Simulation summary

| Compound | Symmetry | Case | Method | Result |
|---|---|---|---|---|
| Ba2La4FeCo | R3m | 1 + 1 superlattice | HISS | volume 37.7 Å³/atom |
| RbHgSbCl6 | P312 | - | r²SCAN+rVV10 | mean Bader charge (Rb) 0.88 e; mean Bader charge (Hg) 0.98 e; mean Bader charge (Sb) 1.71 e; mean Bader charge (Cl) -0.59 e |